First-principles data

We ran derived from Berry phases for the Born charges (r²SCAN+U) on TlFeMo2O8 [Pnma] and found that its largest principal Born charge of Mo is 4.82 e.